First-principles data

We ran r2SCAN+U+rVV10 on Ni(NH3)2Cl2 in C2/m and found that its VB1–VB2 splitting in the spin channel of the VBM is 0.36 eV.

When CsCeCr2O8 in C2/m is calculated with r2SCAN+U, the VB1–VB2 splitting in the spin channel of the VBM is 2.83 eV and the absolute VBM↑–VBM↓ separation is 2.82 eV.

We ran r2SCAN+U+rVV10 on BrCl3V in P2_1/m and found that its VB1–VB2 splitting in the spin channel of the VBM is 0.16 eV.

We ran DFT (r2SCAN) on IrMg2O6Zn in R3 and found that its VB1–VB2 splitting in the spin channel of the VBM is 0.10 eV.

We ran r2SCAN+U on CeCoO3 in Cmcm and found that its VB1–VB2 splitting in the spin channel of the VBM is 0.00 eV.

We ran r2SCAN+U on MnTaO4 in C2/m and found that its VB1–VB2 splitting in the spin channel of the VBM is 0.77 eV.

When O5Pu2Rb2 in P4/mmm is calculated with DFT (r2SCAN), the VB1–VB2 splitting in the spin channel of the VBM is 0.10 eV.

When Li7Ni5O12 in C2 is calculated with r2SCAN+U, the VB1–VB2 splitting in the spin channel of the VBM is 0.20 eV.

When BrH2Pu in R-3m is calculated with r2SCAN+rVV10, the VB1–VB2 splitting in the spin channel of the VBM is 0.01 eV.

We ran r2SCAN+rVV10 on K3Ce2PrS6 in C2/m and found that its VB1–VB2 splitting in the spin channel of the VBM is 0.00 eV and its absolute VBM↑–VBM↓ separation is 2.04 eV.

When Sr3NbV2O9 in P2 is calculated with r2SCAN+U, the VB1–VB2 splitting in the spin channel of the VBM is 0.00 eV.

We ran r2SCAN+rVV10 on Cs2PaPr2Se6 in C2/m and found that its VB1–VB2 splitting in the spin channel of the VBM is 1.77 eV and its absolute VBM↑–VBM↓ separation is 1.80 eV.